Computed values

We ran r2SCAN+SOC on SrCa₂YTe₄ (space group P2/m) and found that its cell volume V is 260.2 Å³ and its number of formula units Z is 1.
We ran DFT-LDA on Hg2Zn4Se3Te3 (space group P3m1) and found that its unit cell volume is 314.2 Å³, its number of atoms in the cell is 12 and its volume per atom is 26.19 Å³.